DFT results

Within r²SCAN, a (101) slab of orthorhombic PtNiCa in Imma, No. 74 (Ni termination above Ca and, on the other side, Ca termination above NiPt2) is found to have a surface energy γ̄ (mean of top and bottom surfaces) of 1.40 J m-2 and a mean tensile surface stress averaged over in-plane directions of 2.5 N/m.

A (100) slab of cubic Hf6ScN8 in Fm-3m, No. 225 (Hf4N4 termination above ScHf2N4 and, on the other side, ScHf2N4 termination above Hf4N4) was studied in r²SCAN, where its surface energy γ̄ (mean of top and bottom surfaces) equals 1.61 J m-2 and its mean tensile surface stress averaged over in-plane directions equals 3.1 N/m.

Within r2SCAN+rVV10, a (0001) slab of hexagonal PdLa2Sb2 in P63mc, No. 186 (a half layer of La termination above Sb, La and Pd and, on the other side, a half layer of La termination above Sb) is found to have a surface energy γ̄ (mean of top and bottom surfaces) of 1.39 J m-2 and a mean tensile surface stress averaged over in-plane directions of -0.2 N/m.

A (111) slab of cubic Ta3TiN4 in Pm-3m, No. 221 (4 N termination above TiTa3 and, on the other side, TiTa3 termination above 4 N) was studied in r²SCAN, where its surface energy γ̄ (mean of top and bottom surfaces) equals 2.13 J m-2 and its mean tensile surface stress averaged over in-plane directions equals 1.1 N/m.

Within r²SCAN, a (101) slab of tetragonal Sn4Cu9Sr in I4/mcm, No. 140 (a half layer of Sr termination above Cu) is found to have a surface energy γ̄ (mean of top and bottom surfaces) of 1.11 J m-2 and a mean tensile surface stress averaged over in-plane directions of 0.6 N/m.

The (011) surface of Hf3C2N in Immm (ending in Hf over C, Hf and C and, on the other side, ending in N over Hf) was studied in r²SCAN, where its surface energy γ̄ (mean of top and bottom surfaces) equals 3.04 J m-2 and its mean tensile surface stress averaged over in-plane directions equals -0.1 N/m.

Within r²SCAN, a (001) slab of orthorhombic In2CuCa in Cmcm, No. 63 (a half layer of In termination above In and, on the other side, a half layer of In termination above CaCu) is found to have a surface energy γ̄ (mean of top and bottom surfaces) of 1.05 J m-2 and a mean tensile surface stress averaged over in-plane directions of 1.1 N/m.

Within r²SCAN, a (11-1) slab of monoclinic AlAgSeS in Cc, No. 9 (S termination above Al and, on the other side, Ag termination above S) is found to have a surface energy γ̄ (mean of top and bottom surfaces) of 0.49 J m-2, an energy of filled surface states above the top of the valence band of 0.17 eV and a mean tensile surface stress averaged over in-plane directions of -0.3 N/m.

A (111) slab of cubic NbHf3O in Pm-3m, No. 221 (Hf3Nb termination above O and, on the other side, O termination above Hf3Nb) was studied in r²SCAN, where its surface energy γ̄ (mean of top and bottom surfaces) equals 2.00 J m-2 and its mean tensile surface stress averaged over in-plane directions equals 2.0 N/m.

Within r²SCAN, a (103) slab of tetragonal ScLaSi in I4/mmm, No. 139 (Sc termination above Si and, on the other side, Si termination above La) is found to have a surface energy γ̄ (mean of top and bottom surfaces) of 1.25 J m-2 and a mean tensile surface stress averaged over in-plane directions of 0.8 N/m.

A (001) slab of tetragonal Pd4NiSc5 in P4/mmm, No. 123 (Sc termination above Ni and, on the other side, Pd termination above Sc, Pd, Sc, Pd, Sc and Pd) was studied in r²SCAN, where its surface energy γ̄ (mean of top and bottom surfaces) equals 1.65 J m-2 and its mean tensile surface stress averaged over in-plane directions equals 1.3 N/m.

Within r²SCAN, a (010) slab of orthorhombic PdNi2Fe3 in Cmmm, No. 65 (FeNi termination above FeNi and, on the other side, FePd termination above FeNi) is found to have a surface energy γ̄ (mean of top and bottom surfaces) of 2.21 J m-2 and a mean tensile surface stress averaged over in-plane directions of 1.7 N/m.